DFT results

When electron self-trapping in α-CaAlF₅ is calculated with r2SCAN, the E_ST is 0.26 eV, the level depth from the CBM (E_CBM − E) is 3.98 eV and the structural distortion energy ΔE_dist is 3.72 eV.

We ran r2SCAN on hole self-trapping in Ga₃AlO₆ (R3̄) and found that its E_ST is 0.72 eV, its E_t − E_v is 2.06 eV, its structural distortion energy ΔE_dist is 1.34 eV and its barrier height for site-to-site hopping is 0.37 eV.

We ran r2SCAN on hole self-trapping in Cd₂ZnO₃ (Imm2) (remark: no self-trapped carrier was found) and found that its E_ST is 0.00 eV.

We ran r2SCAN on electron self-trapping in IrF₃ (R3̄c) and found that its E_ST is 0.17 eV, its level depth from the CBM (E_CBM − E) is 0.72 eV and its structural distortion energy ΔE_dist is 0.55 eV.

We ran r2SCAN on hole self-trapping in Mg₃HgS₄ (P4̄3m) and found that its E_ST is 0.22 eV, its E_t − E_v is 1.17 eV and its structural distortion energy ΔE_dist is 0.95 eV.

We ran r2SCAN+rVV10 on a self-trapped hole in orthorhombic SiP (Cmc21) (remark: no self-trapped carrier was found) and found that its E_ST is 0.00 eV.

We ran r2SCAN+rVV10 on electron self-trapping in MgCd₃Te₄ (Amm2) (remark: no self-trapped carrier was found) and found that its E_ST is 0.00 eV.

We ran r2SCAN+rVV10 on electron self-trapping in C₇H₁₄N₂O₄ (P1̄) and found that its E_ST is 0.85 eV, its level depth from the CBM (E_CBM − E) is 2.18 eV and its structural distortion energy ΔE_dist is 1.33 eV.

We ran r2SCAN on hole self-trapping in double perovskite Sr₂CaMoO₆ and found that its E_ST is 0.89 eV, its E_t − E_v is 2.15 eV, its structural distortion energy ΔE_dist is 1.26 eV and its barrier height for site-to-site hopping is 0.39 eV.

When a self-trapped electron in AlVO4 (I-4) is calculated with r2SCAN, the E_ST is 0.87 eV, the level depth from the CBM (E_CBM − E) is 1.79 eV, the structural distortion energy ΔE_dist is 0.92 eV and the barrier height for site-to-site hopping is 0.31 eV.

We ran r2SCAN+rVV10 on hole self-trapping in stannite Ag₂CdSnS₄ (remark: no self-trapped carrier was found) and found that its E_ST is 0.00 eV.

When electron self-trapping in Ba₂Bi₂O₇ (Imma) is calculated with r2SCAN (remark: no self-trapped carrier was found), the E_ST is 0.00 eV.